## Cr1 Se1 Te1 (P3m1)
r²SCAN+rVV10 results
volume of the unit cell: 70.08 Å³
number of formula units Z: 1

## strontium palladium fluoride (SrPdF$_{6}$) (R$\bar{3}$m)
N12 results
volume of the unit cell (hexagonal axes, Z = 3): 313.1 Å³

## Mg$_{2}$Pd$_{3}$Zn intermetallic (Cmmm)
r2SCAN meta-GGA results
volume of the unit cell: 361.0 Å³
number of formula units Z: 4

## Ba$_{5}$Ga$_{2}$Sn$_{5}$ intermetallic (C2/m)
r2SCAN meta-GGA results
volume of the unit cell: 869.8 Å³
number of atoms in the cell: 24
volume per atom: 36.24 Å³

## SnSi3Ge4 (Amm2)
GFN1-xTB (tight binding) results
volume of the unit cell (16 atoms): 386.1 Å³
volume per atom: 24.13 Å³

## Rb2AuAgS2 (C2/m)
optB88-vdW results
volume of the unit cell (12 atoms): 397.0 Å³

## SiSSe (P3m1)
PET-OMAD-S+D3(BJ) (machine-learned potential) results
volume of the unit cell: 54.66 Å³
number of formula units Z: 1
volume per atom: 18.22 Å³

## silver copper nickel fluoride (AgCu$_{2}$NiF$_{7}$) (P$\bar{1}$)
PBE+U results
volume of the unit cell (22 atoms): 284.2 Å³
volume per atom: 12.92 Å³

## P1 Rh2 Si1 Sr1 (I4mm)
r2SCAN meta-GGA results
volume of the unit cell: 175.3 Å³
number of atoms in the cell: 10

## ordered In$_{0.5}$Al$_{0.5}$S (Cm)
DFT (PBEsol) results
volume of the unit cell: 374.5 Å³
number of atoms in the cell: 16

## iridium vanadium oxide (IrVO$_{4}$) (P$\bar{4}$2$_{1}$m)
DFT (PBE) results
volume of the unit cell: 125.6 Å³
number of formula units Z: 2
volume per atom: 10.47 Å³

## FeGeO$_{3}$ clinopyroxene (C2/c)
r²SCAN+U results
volume of the unit cell (40 atoms): 459.2 Å³

## cadmium telluride (CdTe)
PET-OMat-S (machine-learned potential) results
volume of the unit cell: 291.1 Å³
number of atoms in the cell: 8

## Ba$_{2}$Zn$_{3}$ intermetallic (Immm)
DFT (PBEsol) results
volume of the unit cell: 279.3 Å³
number of formula units Z: 2

## CrCo$_{2}$ intermetallic (Pnma)
HSE06 hybrid DFT results
volume of the unit cell (Z = 4): 121.1 Å³

## InGa2P3 (C222)
GFN1-xTB (tight binding) results
volume of the unit cell (24 atoms): 561.6 Å³

## Cs4Y3NpS8 (R-3m)
r²SCAN+rVV10 results
volume of the unit cell (hexagonal axes, 48 atoms): 1397 Å³
volume per atom: 29.10 Å³

## Sc$_{2}$IrCu intermetallic (Immm)
PET-OMat-S (machine-learned potential) results
volume of the unit cell: 136.0 Å³
number of atoms in the cell: 8

## CdScSe2 (R-3m)
r2SCAN meta-GGA results
volume of the unit cell (hexagonal axes, Z = 3): 275.4 Å³
volume per atom: 22.95 Å³

## CsCl-type ZrOs
r2SCAN meta-GGA results
volume of the unit cell (2 atoms): 35.06 Å³
volume per atom: 17.53 Å³

## Cr1 Cs1 O6 Sr1 U1 (F$\bar{4}$3m)
r2SCAN meta-GGA results
volume of the unit cell: 562.4 Å³
number of atoms in the cell: 40

## InAl4N5 (R3m)
DFT (PBE) results
volume of the unit cell (hexagonal axes): 349.6 Å³
number of formula units Z: 3

## barium gold oxide (Ba$_{3}$AuO$_{4}$) (Cmmm)
r²SCAN+rVV10 results
volume of the unit cell: 611.8 Å³
number of formula units Z: 4

## Ba1 Cu2 S3 Se1 Sn1 (P1)
PET-MAD-S 1.6 (machine-learned potential) results
volume of the unit cell: 199.0 Å³
number of atoms in the cell: 8

## N4 O1 P2 Si1 (Pbam)
r2SCAN meta-GGA results
volume of the unit cell (16 atoms): 153.4 Å³

## Ge5 N8 Si1 (Cc)
DFT-LDA results
volume of the unit cell: 653.0 Å³
number of formula units Z: 4
volume per atom: 11.66 Å³

## lanthanum sulfide (La$_{2}$S$_{3}$) (Pnma)
HSE06 hybrid DFT results
volume of the unit cell (Z = 4): 499.8 Å³

## N2 O1 Ti2 (C2/m)
SevenNet-l3i5 (machine-learned potential) results
volume of the unit cell (20 atoms): 220.5 Å³
volume per atom: 11.03 Å³

## murashkoite (FeP)
r2SCAN meta-GGA results
volume of the unit cell: 90.72 Å³
number of atoms in the cell: 8
volume per atom: 11.34 Å³

## O4 Si1 Zr1 (I4$_{1}$/amd)
MS2 results
volume of the unit cell: 262.3 Å³
number of formula units Z: 4

## manganese palladium telluride (MnPdTe$_{2}$) (P$\bar{3}$m1)
CHGNet 0.3.0 (machine-learned potential) results
volume of the unit cell: 89.75 Å³
number of atoms in the cell: 4

## Ta$_{5}$Ru$_{6}$Pt intermetallic (Immm)
DFT (PBEsol) results
volume of the unit cell: 367.4 Å³
number of formula units Z: 2